Simulation summary

Within r²SCAN, Ba₃MnN₃ (P6₃/m) is found to have a stiffness coefficient c11 of 61.0 GPa, a stiffness coefficient c12 of 12.1 GPa, a stiffness coefficient c13 of 35.7 GPa, a stiffness coefficient c33 of 103 GPa and a stiffness coefficient c44 of 22.9 GPa. In₄Mg₃Sn (C2/m) was studied in r²SCAN, where its stiffness coefficient c44 equals 13.8 GPa, its stiffness coefficient c55 equals 17.1 GPa, its stiffness coefficient c66 equals 6.1 GPa, its stiffness coefficient c15 equals 0.5 GPa, its stiffness coefficient c25 equals 3.3 GPa and its stiffness coefficient c35 equals -5.0 GPa. Cu₂O₁₀Se₂Tl (C2/m) was studied in r²SCAN, where its stiffness coefficient c46 equals 2.2 GPa. Within r²SCAN, ErGeMn (Pnma) is found to have a stiffness coefficient c44 of 73.4 GPa, a stiffness coefficient c55 of 37.4 GPa and a stiffness coefficient c66 of 80.7 GPa. Within r²SCAN, Sc3Zn2Al4 (C2/m) is found to have a stiffness coefficient c46 of 1.2 GPa. Ag₅Ca₄Cu₂ (P2/m) was studied in r²SCAN, where its stiffness coefficient c46 equals 0.7 GPa. Within r²SCAN, MnNbPdSe4 (Cm) is found to have a stiffness coefficient c44 of 21.3 GPa, a stiffness coefficient c55 of 23.6 GPa, a stiffness coefficient c66 of 36.2 GPa, a stiffness coefficient c15 of 1.0 GPa, a stiffness coefficient c25 of -1.9 GPa and a stiffness coefficient c35 of -0.3 GPa. Within r2SCAN+rVV10, BaSiP2 (I-42d) is found to have a stiffness coefficient c11 of 131 GPa, a stiffness coefficient c12 of 57.1 GPa, a stiffness coefficient c13 of 35.5 GPa, a stiffness coefficient c33 of 65.8 GPa, a stiffness coefficient c44 of 31.1 GPa and a stiffness coefficient c66 of 38.6 GPa.